sodium indium oxide (NaInO2) (space group P6_3/mmc, hexagonal), on the lattice of CuInO2 / r²SCAN / mean electron effective mass: 0.29 electron masses
Al2BP3 (space group I-4m2, tetragonal), +1% uniaxial strain along [100], other dimensions held / r²SCAN / mean electron effective mass: 0.34 electron masses
Mg3Al3InSc2O12 (space group Cm, monoclinic) / DFT-LDA / mean electron effective mass: 0.41 electron masses
Al3PAs2 (space group P3m1, trigonal) / WC / mean electron effective mass: 0.31 electron masses
AlCaSiH (space group P3m1, trigonal) / rev-vdW-DF2 / mean electron effective mass: 0.35 electron masses
cubic LiI / DFT-LDA / mean electron effective mass: 0.58 electron masses
ordered Hf0.5Zr0.5S2 (space group P-3m1, trigonal), -2.4% uniaxial strain along [1-100], other dimensions held / LDA (VWN) / mean electron effective mass: 0.45 electron masses
GaScN2 (space group R3m), on the lattice of GaAlN2 / GGA-PBEsol / mean electron effective mass: 0.27 electron masses
BAlN2 (space group P3m1, trigonal) / GGA-PBE / mean electron effective mass: 0.50 electron masses
TeO2 (space group P2_1/c, monoclinic) / r²SCAN / mean electron effective mass: 0.73 electron masses
calcium titanium oxide (Ca2TiO4) (space group I4/mmm, tetragonal) / r²SCAN / mean electron effective mass: 0.65 electron masses
barium beryllium nitride (BaBe2N2) (space group I4/mcm, tetragonal), on the lattice of SrBe2N2 / LAK / mean electron effective mass: 0.44 electron masses
TiSiC2 (space group P3m1, trigonal), +3% biaxial strain in the (0001) plane, other dimensions held / DFT-LDA / mean electron effective mass: 0.87 electron masses
c-BN, -2% biaxial strain in the (111) plane / RPBE / mean electron effective mass: 0.39 electron masses
bismuth iodide (BiI3) (space group C2/m, monoclinic) / r²SCAN+D4 / mean electron effective mass: 0.53 electron masses
H2CdO2 (space group P-3m1, trigonal) / DFT-LDA / mean electron effective mass: 0.31 electron masses
strontium lanthanum hydride (Sr2LaH7) (space group Immm, orthorhombic) / r²SCAN+rVV10 / mean electron effective mass: 1.05 electron masses
layered CoLiO2, at 10 GPa / GGA-PBEsol / mean electron effective mass: 1.58 electron masses
hexagonal Na3Sb (space group P6_3/mmc, hexagonal) / r²SCAN / mean electron effective mass: 0.12 electron masses
copper magnesium telluride (Cu2MgTe2) (space group P-3m1, trigonal) / GGA-PBE / mean electron effective mass: 0.19 electron masses
ordered Si2.5Ge0.5N4 (space group Pm, monoclinic) / DFT-LDA / mean electron effective mass: 0.51 electron masses
lead vanadium oxide (PbV2O6) (space group C2/m, monoclinic) / rev-vdW-DF2 (remark: doubtful) / mean electron effective mass: 6.59 electron masses
In3P2As (space group I-4m2) / DFT-LDA (remark: doubtful: the gap is so narrow that the bands may be inverted) / mean electron effective mass: 0.02 electron masses
rock-salt LiCl (space group Fm-3m), at 2 GPa / GGA-PBE / mean electron effective mass: 0.47 electron masses
thallium sodium rhodium fluoride (Tl2NaRhF6) (space group Fm-3m, cubic) / DFT-LDA / mean electron effective mass: 0.83 electron masses
potassium indium sulfide (KInS2) (space group R-3m, rhombohedral) / r²SCAN / mean electron effective mass: 0.28 electron masses
cubic AlP, -1% biaxial strain in the (001) plane / r²SCAN / mean electron effective mass: 0.32 electron masses
AgCs2SbCl6 double perovskite (space group Fm-3m, cubic), at 2 GPa / MS2 / mean electron effective mass: 0.36 electron masses
zinc-blende CuCl (space group F-43m) / GLLB-SC / mean electron effective mass: 0.30 electron masses [experimental value: electron mass = 0.42 m_e (zinc blende)]
rock salt SrTe (space group Fm-3m, cubic), +2.4% biaxial strain in the (110) plane / WC (remark: doubtful) / mean electron effective mass: 0.35 electron masses
CdCl2-type CdBr2 / r²SCAN+D3(BJ) / mean electron effective mass: 0.29 electron masses
NaLiBa2Bi2 (space group P-6m2) / r²SCAN+rVV10 / mean electron effective mass: 0.34 electron masses